Calculated properties

Task: estimate the HSE06 hybrid DFT result for Fr2TlBiI6 (Fm-3m).
Answer: theoretical bandgap 1.49 eV

Q: What does r2SCAN meta-GGA give for Bi(CO3)F (P-62m)?
A: The r²SCAN bandgap excluding SOC is 3.83 eV.